KAgO2 (No. 15) by r2SCAN+D4 => conventional cell volume (16 atoms) 308.8 Å³
Pd3Cu2Ag (P-3m1) by HISS => volume of the unit cell (Z = 1) 87.26 Å³
Zr2ScIr6Co3 (C2/m) by BEEF-vdW => volume of the conventional unit cell (24 atoms) 357.4 Å³
Ca2LaNbO6 (R3) by MACE-MPA-0 (machine-learned potential) => unit cell volume (hexagonal axes) 445.3 Å³, number of formula units Z 3
BaMg2PAs (No. 156) by DFT (PBEsol) => unit cell volume (5 atoms) 127.2 Å³
RbZnVO4 (No. 33) by DFT (r2SCAN) => cell volume V (Z = 4) 474.0 Å³
In3Se2S (No. 156) by HSE06+D3 => volume of the conventional unit cell 348.1 Å³, number of atoms in the cell 12, volume per atom 29.00 Å³
CdHgBe2S4 (No. 156) by PET-OMat-S (machine-learned potential) => cell volume V 160.8 Å³, number of formula units Z 1
Ba2InO3Cl (No. 129) by SevenNet-0 (machine-learned potential) => unit-cell volume 281.7 Å³, number of atoms in the cell 14
orthorhombic ZnGeN2 by revPBE => volume of the conventional unit cell 191.2 Å³, number of formula units Z 4
PtGe (No. 12) by DFT (r2SCAN) => cell volume V 271.5 Å³, number of atoms in the cell 16
ZnTiN2 (P3m1) by DFT (r2SCAN) => unit cell volume (Z = 1) 42.32 Å³
VSe2 (No. 194) by r2SCAN+rVV10 => cell volume V (12 atoms) 246.2 Å³
Cs3NiO2(O2) (No. 11) by r2SCAN+U => cell volume (Z = 2) 388.3 Å³
CuPt-type InAlP2 by DFT (r2SCAN) => conventional cell volume (hexagonal axes) 275.7 Å³, number of formula units Z 3
WTe2 (No. 31) by rVV10 => unit cell volume 324.8 Å³, number of atoms in the cell 12
Tl6Cd2Br3Cl7 (No. 8) by r2SCAN+rVV10 => unit-cell volume 1040 Å³, number of formula units Z 2
LaPtH3 (No. 140) by DFT (r2SCAN) => unit cell volume 231.8 Å³, number of formula units Z 4
Ni2PI (No. 8) by PET-MAD-S 1.6 (machine-learned potential) => unit cell volume (Z = 2) 140.9 Å³
Cu4NiCd (P4/mmm) by DFT (PBEsol) => unit-cell volume (6 atoms) 75.14 Å³, volume per atom 12.52 Å³
TiNbVN3 (No. 8) by DFT (r2SCAN) => volume of the conventional unit cell (12 atoms) 116.6 Å³, volume per atom 9.720 Å³
K3H2Br (No. 164) by rSCAN => volume of the unit cell (Z = 1) 163.5 Å³, volume per atom 27.25 Å³
Ag2CrO4 (No. 62) by PBE0 => volume of the unit cell (Z = 4) 404.0 Å³
CoNi2Pd (No. 119) by EAM (force field) => cell volume V 96.87 Å³, number of formula units Z 2